1. Sr3Ir4Ga2 (C2/m): DFT-r2SCAN nearest-neighbour spacing d(Ir–Ir) 2.48 Å, minimum iridium–gallium bond distance d$_{min}$ 2.54 Å, minimum strontium–iridium bond distance d$_{min}$ 2.97 Å